| Formula | Space group | Functional | Mn²⁺ emission energy (r2SCAN+U) [eV] |
|---|---|---|---|
| CaZrTeO6 | P312, #149 | r2SCAN+U, scaled to measurement | 2.45 |